Computed values

We ran DD-RSH-CAM on the point defect Si_V in orthorhombic VCa2O4Cl (Pbcm) (remark: further charges may be stable) and found that its acceptor ionization energy (0/-) is 1.69 eV and its (0/-) defect level below the bottom of the conduction band is 5.11 eV.
We ran DD-RSH-CAM on F on S's site in 15R-ZnS (R3m) (site 3a at 0 0 0.58) and found that its (+/-) defect level above the top of the valence band is 3.14 eV and its (+/-) defect level below the bottom of the conduction band is 1.00 eV.
When the point defect F_O in monoclinic TiSrSiO5 (C2/c) (site 4e at 0 0.06 0.25) is calculated with r2SCAN with HSE06 band edges (remark: further charges may be stable; Its formation energy is below zero at every Fermi level, so either the crystal takes up this defect in bulk, or a competing phase that would limit it isn't listed), the (+/0) defect level above the top of the valence band is 3.70 eV and the donor ionization energy (+/0) is 0.82 eV.
We ran HSE on Hf on Sm's site in Sm(SeO3)Cl (Pnma) (remark: 4f levels left out) and found that its (+/-) defect level above the top of the valence band is 3.95 eV and its (+/-) defect level below the bottom of the conduction band is 2.09 eV.
When F vacancy in AlF3 (Pm-3m) is calculated with HSE (remark: The perfect crystal gains by a distortion that a defect or a carrier set off in another calculation, so it is probably unstable at 0 K, and these numbers are for the undistorted form), the (+/0) defect level above the top of the valence band is 7.07 eV, the donor ionization energy (+/0) is 3.04 eV, the acceptor ionization energy (0/-) is 7.56 eV and the (0/-) defect level below the bottom of the conduction band is 2.56 eV.
We ran r2SCAN with HSE06 band edges on the point defect Zn_Na in monoclinic ZnNaPO4 (P21/c) and found that its (+/0) defect level above the top of the valence band is 4.77 eV, its donor ionization energy (+/0) is 1.10 eV, its acceptor ionization energy (0/-) is 4.86 eV and its (0/-) defect level below the bottom of the conduction band is 1.01 eV.
We ran PBE0 on La on Hf's site next to La on Hf's site in HfO2 (Pca21) (remark: the host may rearrange around La_Hf–La_Hf(+2); the host may rearrange around La_Hf–La_Hf(+1)) and found that its (2+/+) defect level above the top of the valence band is 0.85 eV.
We ran HSE on the point defect N_S in monoclinic Ge2SeS (P21/m) (remark: further charges may be stable) and found that its (+/0) defect level above the top of the valence band is 0.17 eV, its donor ionization energy (+/0) is 1.37 eV, its acceptor ionization energy (0/-) is 0.25 eV and its (0/-) defect level below the bottom of the conduction band is 1.29 eV.
We ran r2SCAN with HSE06 band edges on the point defect Nb_Zr in rhombohedral Ba7ZrB6O18 (R-3) (remark: further charges may be stable) and found that its acceptor ionization energy (0/-) is 4.06 eV and its (0/-) defect level below the bottom of the conduction band is 1.68 eV.
We ran HSE on the point defect Br_Se in monoclinic aluminum selenide (Al2Se3) (Cc) (site 4a at 0.14 0.42 0.36) and found that its (+/-) defect level above the top of the valence band is 2.32 eV and its (+/-) defect level below the bottom of the conduction band is 0.65 eV.
When the point defect Sc_Zr in orthorhombic ZrP2O7 (Pnnm) is calculated with r2SCAN with HSE06 band edges (remark: further charges may be stable; The perfect crystal gains by a distortion that a defect or a carrier set off in another calculation, so it is probably unstable at 0 K, and these numbers are for the undistorted form), the acceptor ionization energy (0/-) is 1.71 eV and the (0/-) defect level below the bottom of the conduction band is 4.36 eV.
When the point defect Sb_Te in rhombohedral indium telluride (InTe) (R3m) (site 3a at 0 0 0.49) is calculated with HSE, the acceptor ionization energy (0/-) is 0.03 eV and the (0/-) defect level below the bottom of the conduction band is 0.99 eV.
We ran r2SCAN with HSE06 band edges on the point defect V_Sr in orthorhombic strontium copper scandium sulfide (SrCuScS3) (Cmcm) (remark: further charges may be stable) and found that its (-/2-) defect level above the top of the valence band is 0.26 eV and its (-/2-) defect level below the bottom of the conduction band is 1.62 eV.
When the point defect S_i in cubic mercury cadmium sulfide (HgCd3S4) (P-43m) is calculated with r2SCAN+rVV10 with HSE06 band edges, the (2+/+) defect level above the top of the valence band is 0.23 eV, the (2+/+) defect level below the bottom of the conduction band is 1.43 eV, the (+/0) defect level above the top of the valence band is 0.60 eV and the donor ionization energy (+/0) is 1.06 eV.
When the point defect Al_Ge in orthorhombic LaTlGeSe4 (Pbca) is calculated with HSE (remark: further charges may be stable), the (+/-) defect level above the top of the valence band is 0.20 eV and the (+/-) defect level below the bottom of the conduction band is 1.79 eV.
When the point defect Ni_i in 2H-WSe2 (P63/mmc) is calculated with HSE (remark: further charges may be stable), the (+/0) defect level above the top of the valence band is 0.56 eV and the donor ionization energy (+/0) is 0.96 eV.
We ran r2SCAN with HSE06 band edges on the point defect V_As in orthorhombic As2O5 (P212121) (site 4a at 0.12 0.65 0.9) (remark: further charges may be stable) and found that its (3-/4-) defect level above the top of the valence band is 3.40 eV and its (3-/4-) defect level below the bottom of the conduction band is 0.37 eV.
We ran r2SCAN with HSE06 band edges on the point defect K_Ba in monoclinic barium tin oxide (BaSn2O3) (C2/c) and found that its acceptor ionization energy (0/-) is 0.04 eV and its (0/-) defect level below the bottom of the conduction band is 1.69 eV.
When the point defect V_O in scheelite-type ZrSiO4 is calculated with r2SCAN with HSE06 band edges, the (2+/0) defect level above the top of the valence band is 3.77 eV, the (2+/0) defect level below the bottom of the conduction band is 2.21 eV, the acceptor ionization energy (0/-) is 5.28 eV, the (0/-) defect level below the bottom of the conduction band is 0.70 eV, the (-/2-) defect level above the top of the valence band is 5.97 eV and the (-/2-) defect level below the bottom of the conduction band is 0.01 eV.
We ran HSE on Te on As's site in Ta4Co5As5 (I-4) (site 2c at 0 0.5 0.25) and found that its (+/0) defect level above the top of the valence band is 1.83 eV and its donor ionization energy (+/0) is 0.05 eV.
We ran r²SCAN on the Al_Ga-V_Ga complex in monoclinic indium gallium zinc oxide (InGaZnO4) (P2/m) (an ordered alloy) (remark: Al_Ga–v_Ga can rearrange into a lower defect) and found that its (2-/3-) defect level above the top of the valence band is 0.98 eV.
We ran r2SCAN+rVV10 with HSE06 band edges on Se on S's site in Ge2P2S6 (Pc) (site 2a at 0.2 0.07 0.34) (remark: further charges may be stable) and found that its (2+/0) defect level above the top of the valence band is 0.29 eV, its (2+/0) defect level below the bottom of the conduction band is 2.60 eV, its (0/2-) defect level above the top of the valence band is 2.08 eV and its (0/2-) defect level below the bottom of the conduction band is 0.81 eV.
When the point defect Al_Be in orthorhombic zinc beryllium telluride (ZnBeTe2) (Pmn21) is calculated with HSE, the (+/-) defect level above the top of the valence band is 1.93 eV and the (+/-) defect level below the bottom of the conduction band is 0.64 eV.
We ran DD-RSH-CAM on the point defect Ta_In in double perovskite TaInBa2O6 (remark: further charges may be stable) and found that its (-/3-) defect level above the top of the valence band is 6.37 eV, its (-/3-) defect level below the bottom of the conduction band is 0.78 eV, its (3-/4-) defect level above the top of the valence band is 6.75 eV and its (3-/4-) defect level below the bottom of the conduction band is 0.40 eV.
We ran HSE on the point defect V_O in orthorhombic Te2SO7 (Pmn21) (site 2a at 0 0.06 0.09) (remark: The perfect crystal gains by a distortion that a defect or a carrier set off in another calculation, so it is probably unstable at 0 K, and these numbers are for the undistorted form) and found that its (2+/0) defect level above the top of the valence band is 1.88 eV and its (2+/0) defect level below the bottom of the conduction band is 2.57 eV.
When interstitial Ti in Mg2TiO4 (P4122) is calculated with HSE (remark: further charges may be stable), the (+/0) defect level above the top of the valence band is 5.21 eV and the donor ionization energy (+/0) is 0.02 eV.
We ran HSE on the point defect H_i in monoclinic bismuth indium molybdenum oxide (Bi3InMo2O12) (C2/c) and found that its (+/0) defect level above the top of the valence band is 3.28 eV, its donor ionization energy (+/0) is 0.68 eV, its acceptor ionization energy (0/-) is 3.70 eV and its (0/-) defect level below the bottom of the conduction band is 0.26 eV.
We ran r2SCAN with HSE06 band edges on the point defect V_Cd in tetragonal cadmium beryllium sulfide (Cd4BeS5) (I-4) (remark: further charges may be stable) and found that its (4+/2+) defect level above the top of the valence band is 0.05 eV, its (4+/2+) defect level below the bottom of the conduction band is 2.55 eV, its (2+/0) defect level above the top of the valence band is 0.74 eV, its (2+/0) defect level below the bottom of the conduction band is 1.86 eV, its (-/2-) defect level above the top of the valence band is 1.26 eV and its (-/2-) defect level below the bottom of the conduction band is 1.33 eV.
We ran r2SCAN with HSE06 band edges on the point defect O_F in rhombohedral yttrium iridium fluoride (YIrF6) (R-3) (remark: further charges may be stable) and found that its acceptor ionization energy (0/-) is 2.28 eV and its (0/-) defect level below the bottom of the conduction band is 2.22 eV.
When the point defect Ni_Ag in hexagonal barium silver arsenide (BaAgAs) (P63/mmc) is calculated with r2SCAN+rVV10 with HSE06 band edges, the acceptor ionization energy (0/-) is 0.20 eV and the (0/-) defect level below the bottom of the conduction band is 0.49 eV.
We ran HSE on Br on Se's site in BiAl2Se4 (P4/nnc) and found that its (+/-) defect level above the top of the valence band is 2.26 eV and its (+/-) defect level below the bottom of the conduction band is 0.76 eV.
When P on Ge's site in zinc-blende GeSi (F-43m) is calculated with r2SCAN with HSE06 band edges (remark: further charges may be stable), the (+/0) defect level above the top of the valence band is 1.03 eV and the donor ionization energy (+/0) is 0.07 eV.